AlCo4Sc in F-43m was studied in r2SCAN, where its volume of the conventional unit cell equals 309.8 Å³ and its number of formula units Z equals 4. Within HSE06+D3, Zn4TeSe3 in R-3m is found to have a volume of the conventional unit cell (hexagonal axes) of 1182 Å³ and a number of formula units Z of 6. ZnCa3S4 in P-43m was studied in r2SCAN, where its volume of the conventional unit cell (Z = 1) equals 222.2 Å³. Within HSE06, SrCl2 in P42/mnm is found to have a volume of the conventional unit cell of 203.2 Å³ and a number of formula units Z of 2. Si2H2Cl4 in P2_1/c was studied in r2SCAN+rVV10, where its volume of the conventional unit cell equals 361.5 Å³ and its number of formula units Z equals 2. ScGaAl4N6 in Cm was studied in LDA, where its volume of the conventional unit cell equals 261.4 Å³ and its number of atoms in the cell equals 24. Within r2SCAN, La5NiPb3 in P63/mcm is found to have a volume of the conventional unit cell of 579.4 Å³ and a number of atoms in the cell of 18. Co8Ir in I4/mmm was studied in r2SCAN, where its volume of the conventional unit cell equals 204.8 Å³ and its number of formula units Z equals 2. Rh5Sc4Y in P4/mmm was studied in r2SCAN, where its volume of the conventional unit cell (Z = 1) equals 172.0 Å³ and its volume per atom equals 17.20 Å³. CuS2 in P-421m was studied in PBE, where its volume of the conventional unit cell (6 atoms) equals 140.3 Å³. CuIn in P4/mmm was studied in PET-OMAD-S (machine-learned potential), where its volume of the conventional unit cell equals 33.30 Å³, its number of formula units Z equals 1 and its volume per atom equals 16.65 Å³. Within HSE06, LiSH in Ama2 is found to have a volume of the conventional unit cell (12 atoms) of 189.0 Å³.